DFT results

r2SCAN+SOC gives triclinic As1 S2 Te1 (P1, triclinic) (remark: The undoped crystal's own electrons and holes change the coefficient by 10 μV/K or more up to 10¹⁸ per cm³ at 900 K, and the second set's often at heavier doping and lower temperature too. Those values hang on the gap, and on giving electrons and holes the same relaxation time. r2SCAN usually makes a gap too narrow. HSE06 gives these bands a gap of 1.45 eV) a undoped Seebeck coefficient (best conducting, 600 K) of -326 μV/K, a undoped Seebeck coefficient (best conducting, 900 K) of -274 μV/K, a undoped Seebeck coefficient (second, 600 K) of -249 μV/K and a undoped Seebeck coefficient (second, 900 K) of -217 μV/K.

r2SCAN+U predicts that monoclinic Ba2 Ca1 Cu1 F14 Mn2 (C2/c, monoclinic) has a vibrational free energy (50 K) of 47 meV/atom, a vibrational free energy (100 K) of 45 meV/atom, a vibrational free energy (200 K) of 31 meV/atom, a vibrational free energy (298 K) of 8 meV/atom, a vibrational free energy (600 K) of -101 meV/atom and a vibrational free energy (1000 K) of -304 meV/atom.